Calculated properties

Calculations on MgNi2Zr (P4/mmm) (P4/mmm-ordered, unlike-pair fraction 33%) with PBEsol (remark: doubtful) yield a configurational energy (Fm-3m ordering taken as zero) of 35.41 meV per atom.

Calculations on rhombohedral KNbO3 (R3m) with HSE06 yield a calculated band gap Eg of 3.67 eV.

Calculations on Hg3Rb2Se4 (Ibam) with r²SCAN+rVV10 and r²SCAN yield a position of the strongest infrared absorption band of 235 cm-1, a highest infrared intensity among the vibrational modes of 150 km/mol, a total IR intensity of 959 km/mol and an ωLO,max of 246 cm-1.

Calculations on GdO24Y15 (C2) with r²SCAN yield a shear modulus of elasticity of 65.6 GPa, a Young's modulus E of 171 GPa, a Poisson's ratio (μ) of 0.31, a theoretical density of 5.19 g/cm^3, a hydrostatic bulk modulus of 148 GPa and a universal anisotropic index of 0.11.

Calculations on CeZrPd2Sb2 (C2/m) (+3% uniaxial strain along [11-20], other dimensions held) with r²SCAN yield a net magnetization of 0.00 μB per atom.

With r²SCAN, we obtain for TiNi9Zn2 (P4/mmm) an average QTAIM charge of Ti of 1.45 e, an average QTAIM charge of Ni of -0.23 e and an average QTAIM charge of Zn of 0.31 e.

With rev-vdW-DF2, we obtain for NiN4H6O4 (C2/m) a median of the energy distribution of optical transitions of 5.314 eV.

With r²SCAN, we obtain for the (10-10) surface of ScAs (P63/mmc) a vacuum work function of 4.94 eV.

With r²SCAN with HSE06 band edges, we obtain for the H_i defect in CdS3Zn2 (Cc) (under the most favorable growth conditions for the defect) a formation energy at the VBM for charge state +1 of 0.31 eV, a formation energy at the VBM for charge state 0 of 2.91 eV and a formation energy at the VBM for charge state -1 of 4.36 eV.

With r²SCAN with hybrid band edges, we obtain for amorphous Ta0.7Lu0.3O2.2 on 4H-SiC (remark: a learned potential made the glass) a valence band offset (hole barrier) of 2.273 eV.

Calculations on KCuO2 (Cmcm) (temperature: 300) with HSE06 yield a c-axis lattice thermal conductivity at room temperature from the Boltzmann transport equation with HSE06 of 14.94 W m⁻¹ K⁻¹.

Calculations on the (110) face of full-Heusler AlCo2Mn with r²SCAN yield a r2SCAN-calculated fluorine adsorption energy ΔE_F of -1.174 eV.

Calculations on CoFeIr2Ta2Zn2 (P-4m2) with r²SCAN yield a Drude plasma frequency of 2.99 eV, a root mean square (RMS) electron velocity on the Fermi surface of 3.45 ×10⁵ m/s, a ρλ of 20.5 ×10⁻¹⁶ Ω m², an ωp,min of 2.84 eV, a plasma frequency along the direction where it is highest of 3.07 eV and a best-axis ρλ of 19.7 ×10⁻¹⁶ Ω m².

With r²SCAN+rVV10, we obtain for rhombohedral MoS2 a Mo-projected ⟨ωph⟩ of 246 cm-1 and a S-projected ⟨ωph⟩ of 321 cm-1.

Calculations on SrNiAl4 (Pmma) with r²SCAN yield a N(EF) of 0.27 per eV per atom.

Calculations on Eu2KMoO6 (C2/m) with r²SCAN yield an abs(CQ) for Mo of 7.22 MHz and a highest Mo NQR frequency of 2.16 MHz.

Calculations on Heusler Fe2SiV with r²SCAN yield a ΔEf of -0.36 eV per atom.

With r²SCAN, we obtain for Ca2GaNi3 (P6_3/mmc) an imaginary part of the interband dielectric function at 3 eV of 10 and an imaginary part of the interband dielectric function at 5 eV of 4.7.

Calculations on the (100) surface of cubic perovskite CsCdF3 (Pm-3m) (ending in CdF2 over CsF, from the bulk band edges) with HSE06 yield an E_vac − E_VBM of 7.99 eV.

Calculations on Re/ZnTe(001) with r²SCAN yield an interfacial energy γ of 1.81 J m-2.

With PET-OMat-S (machine-learned potential), we obtain for Au2BaGa2 (I4/mmm) (+1.5% strain applied along the [001] axis) a lowest Γ-point phonon frequency excluding acoustic modes (imaginary reported as negative) of 51.35 cm-1.

Calculations on Li4OBr2 (I4/mmm) (+1% biaxial strain in the (110) plane) with PBEsol yield a me* of 0.42 m₀.

Calculations on I3RhTe6 (R-3c) with r²SCAN+rVV10 yield an elastic stiffness C11 of 28.5 GPa, an elastic stiffness C12 of 9.7 GPa, an elastic stiffness C13 of 13.0 GPa, an elastic stiffness C33 of 60.1 GPa, an elastic stiffness C44 of 11.4 GPa and an elastic stiffness C14 of 6.9 GPa.

With r²SCAN+U, we obtain for CrO6ScSr3 (R-3c) a strontium electric field gradient (Vzz) of 5.28 ×10²¹ V/m², an asymmetry parameter of the electric field gradient at Sr of 0.20, an abs(CQ) for Sr of 38.9 MHz, a highest Sr NQR frequency of 6.47 MHz, a scandium electric field gradient (Vzz) of -6.16 ×10²¹ V/m² and an asymmetry parameter of the electric field gradient at Sc of 0.00.